DFT results

Sr₃P₂O₈ (011̄2) [R3̄m] with a LaPd₃ (110) [Pm3̄m] overlayer, fit 2 | r²SCAN+rVV10 | closest atomic contact across the interface 2.28 angstrom | interfacial dipole 1.12 eV
Bi₂O₂Se (103) [I4/mmm] with a Ti₂AlN (0001) [P6₃/mmc] overlayer | r²SCAN+rVV10 | closest atomic contact across the interface 1.95 angstrom